{"compound": "Nd2NiO4", "space_group": "P42/ncm", "method": "HSE", "remark": "with a line 94% as strong at 137 cm⁻¹", "HSE06 Raman shift of the most intense line [cm-1]": 472}